Computed values

According to r2SCAN+U, trigonal YCrSbO6 [P312, no. 149] has a conventional cell volume (9 atoms) of 109.9 Å³.

According to r2SCAN meta-GGA, tetragonal Hf2MoPt [P4/mmm, no. 123] has a conventional cell volume of 72.10 Å³ and a number of formula units Z of 1.

According to r2SCAN meta-GGA, cubic GdNi7O12 [Im-3, no. 204] has a unit cell volume (Z = 2) of 367.2 Å³.

At the DFT (PBEsol) level, trigonal TaZrC [P31m, no. 157] shows a unit cell volume (9 atoms) of 134.3 Å³.

At the r2SCAN meta-GGA level, Mo2Rh [Cmme] shows a unit cell volume (Z = 4) of 181.0 Å³.

At the r2SCAN meta-GGA level, rhombohedral Lu3(BO3)(CO3)3 [R3c, no. 161] shows a cell volume V (hexagonal axes, 114 atoms) of 1410 Å³.

At the MACE-MPA-0 (machine-learned potential) level, monoclinic InCu7O4 [C2/m, no. 12] shows a unit cell volume (24 atoms) of 346.6 Å³ and a volume per atom of 14.44 Å³.

According to PET-OMat-S (machine-learned potential), cubic ScPtCoIn [F-43m, no. 216] has a unit cell volume (16 atoms) of 267.2 Å³.

At the r2SCAN meta-GGA level, Nb3As2P [Imm2] shows a volume of the conventional unit cell (Z = 4) of 408.9 Å³.

According to HSE06+D3, Au4Sb4P8IF47 [P1] has a cell volume V (64 atoms) of 1075 Å³.

According to PET-OMATPES (a learned potential that was trained on r2SCAN), at its own relaxed structure and not DFT's, pyrite iron disulphide has a unit cell volume (Z = 4) of 157.7 Å³.

At the r2SCAN+rVV10 level, TiSn3Sb5 [Cmmm] shows a cell volume (Z = 16) of 3804 Å³.

At the r2SCAN meta-GGA level, tetragonal ordered Ga0.5Al0.5N [P4/mmm, no. 123] shows a unit cell volume of 35.42 Å³ and a number of atoms in the cell of 4.

At the rigid-ion Morse (force field) level, orthorhombic ordered Sn0.25Si0.25Ge0.5O2 [Pmmm, no. 47] shows a unit cell volume (12 atoms) of 117.4 Å³.

According to r2SCAN meta-GGA, orthorhombic Mn3CN [Cmcm, no. 63] has a cell volume V (20 atoms) of 210.0 Å³.

According to r2SCAN meta-GGA, Hf3OsCu2 [P4/mmm] has a unit cell volume (Z = 1) of 101.2 Å³.

According to DFT (PBE), tetragonal PrLa3Co8P8 [P4/mmm, no. 123] has a unit cell volume of 317.8 Å³, a number of atoms in the cell of 20 and a volume per atom of 15.89 Å³.

According to DFT (PBEsol), tetragonal Pt4Pd3In [I4/mmm, no. 139] has a cell volume (Z = 2) of 244.4 Å³ and a volume per atom of 15.27 Å³.

According to HSEsol, MgBe2P2 [P-3m1] has a unit cell volume (5 atoms) of 70.10 Å³ and a volume per atom of 14.02 Å³.

At the optB86b-vdW level, InAlPAs [R3m] shows a unit-cell volume (hexagonal axes, 12 atoms) of 294.4 Å³.

At the MACE-MPA-0 (machine-learned potential) level, monoclinic InGaAs2 [Cm, no. 8] shows a conventional cell volume of 429.1 Å³ and a number of formula units Z of 4.

According to MACE-MPA-0 (machine-learned potential), monoclinic ZrTiN2O [Cc, no. 9] has a unit cell volume of 239.0 Å³ and a number of atoms in the cell of 20.

At the OFR2 level, tetragonal Y4O3 [I4/mmm, no. 139] shows a conventional cell volume of 224.4 Å³ and a number of atoms in the cell of 14.

According to optB88-vdW, rock-salt scandium bismuthide [Fm-3m, no. 225] has a conventional cell volume (Z = 4) of 217.8 Å³ and a volume per atom of 27.23 Å³.